At the r2SCAN level, amorphous HfO2-Ta2O5-Al2O3 (molar ratio 69.3:16.3:14.4) (remark: a learned potential made the glass) shows a total dielectric constant (electronic + ionic) of 16.0.

At the r2SCAN level, amorphous Sr36B35Si29 oxynitride with 5% N (remark: a learned potential made the glass) shows a total dielectric constant (electronic + ionic) of 8.156.

At the r2SCAN level, amorphous Al2O3-HfO2-SiO2 (molar ratio 25:46.2:28.7) (remark: a learned potential made the glass) shows a total dielectric constant (electronic + ionic) of 10.557.

According to r2SCAN, amorphous Si0.57Ba0.18B0.15Al0.1O1.45N0.16 (remark: a learned potential made the glass) has a total dielectric constant (electronic + ionic) of 6.899.

According to r2SCAN, amorphous Ge42Se58 (remark: a learned potential made the glass) has a total dielectric constant (electronic + ionic) of 14.056.

At the r2SCAN level, amorphous In28Zn28Ga26Al18 oxide (remark: a learned potential made the glass) shows a total dielectric constant (electronic + ionic) of 12.444.

At the r2SCAN level, amorphous Al2O3-GeO2-CaO-B2O3 (molar ratio 52.3:23.4:20.3:3.9) (remark: a learned potential made the glass) shows a total dielectric constant (electronic + ionic) of 8.452.

At the r2SCAN level, amorphous ZrO2-Ta2O5 (molar ratio 74.2:25.8) (remark: a learned potential made the glass) shows a total dielectric constant (electronic + ionic) of 20.847.

According to r2SCAN, amorphous La2O3-ZrO2 (molar ratio 63.9:36.1) (remark: a learned potential made the glass) has a total dielectric constant (electronic + ionic) of 25.507.

According to r2SCAN, amorphous Hf57Si23Ti13Al7 oxide (remark: a learned potential made the glass) has a total dielectric constant (electronic + ionic) of 14.207.

At the r2SCAN level, amorphous Ge43Se57 (remark: a learned potential made the glass) shows a total dielectric constant (electronic + ionic) of 16.1.

According to r2SCAN, amorphous Si64Al18Mg11La7 oxynitride with 25% N (remark: a learned potential made the glass) has a total dielectric constant (electronic + ionic) of 8.088.